Computed values

Within r2SCAN+U and PBEsol+U, Ba3CoSb2O9 in P-3m1 is found to have a highest longitudinal-optic (LO) polar mode frequency of 711 cm-1.
magnesium scandium sulfide (MgSc2S4) in Fd-3m was studied in r²SCAN, where its highest longitudinal-optic (LO) polar mode frequency equals 415 cm-1.
Within r2SCAN and r2SCAN+rVV10, ZnIn2Se2S2 in P1 is found to have a highest longitudinal-optic (LO) polar mode frequency of 340 cm-1.
Within r2SCAN and HSE06, SrCa3Cu2O6 in Cm is found to have a highest longitudinal-optic (LO) polar mode frequency of 705 cm-1.